Computed values

Calculations on Fe2P5O15 in Pc with r2SCAN+U yield an energy above the convex hull of 28 meV/atom and a mass density of 3.10 g cm⁻³.